Calculated properties

Calculations on TiTaW2 in F-43m, No. 216 with DFT-r2SCAN yield a C11 of 339 GPa, a C12 of 178 GPa and a C44 of 77.6 GPa. With DFT-r2SCAN, we obtain for Ba2CdSeO6 in Fm-3m, No. 225 a median of the optical transition energies of 8.507 eV. Calculations on NbMnCoIr in Pmmm with DFT-r2SCAN yield a worst-axis resistivity scaling figure of merit ρ0 × λ of 17.8 ×10⁻¹⁶ Ω m² and a charge-current spin polarization Pj of 48 %. Calculations on Al at the Ga position adjacent to Li at the Ga position in beta-Ga2O3 in C2/m, No. 12 with DFT-HSE06 yield a charge-state transition level (0/+1) referenced to the VBM of 1.12 eV, a donor ionization energy (0/+1) of 3.06 eV, an acceptor ionization energy (-1/0) of 1.34 eV, a charge-state transition level (-1/0) under the CBM of 2.85 eV, a charge-state transition level (-2/-1) referenced to the VBM of 1.58 eV and a charge-state transition level (-2/-1) under the CBM of 2.61 eV. With DFT-r2SCAN, we obtain for Pd4Pt3Cu in C2/m, No. 12 a Pd-4d N(EF) per eV per Pd atom of 1.28, a Pt-5d N(EF) per eV per Pt atom of 1.60 and a Cu-3d N(EF) per eV per Cu atom of 0.39. With r2SCAN+rVV10, we obtain for Ba2HoPaSb4 in P2/m, No. 10 (remark: 4f levels left out) a distance to the convex hull of 8 meV/atom, a volumetric mass density of 6.79 g/cm3 and a ΔHf (incl. SOC) of -1.138 eV per atom. With HSE06+SOC, we obtain for holes in BaSrMgAsP in Cmc21 a thermopower at 600 K for a doping level of 1e+18 cm⁻³ of 599 μV K⁻¹, a thermopower at 600 K for a doping level of 1e+19 cm⁻³ of 402 μV K⁻¹, a thermopower at 600 K for a doping level of 1e+20 cm⁻³ of 219 μV K⁻¹ and a thermopower at 600 K for a doping level of 1e+21 cm⁻³ of 78 μV K⁻¹. Calculations on hauerite (MnS2) with r2SCAN0 yield an elastic stiffness c33 of 125 GPa, an elastic stiffness c44 of 37.5 GPa and an elastic stiffness c66 of 37.5 GPa.